DFT results

formula  space group  functional  result
nickel platinum oxide NiPtO2  No. 166  r2SCAN  site magnetic moment (max.) 1.11 μ_B; μ_0M 0.28 T; Fermi-level spin polarization magnitude 79 %; energy by which FM order is favored over the best competing order 25 meV per magnetic atom
thallium bismuth scandium sulfide Tl3BiSc2S6  No. 12  r2SCAN+SOC  r2SCAN band gap with spin-orbit coupling 0.72 eV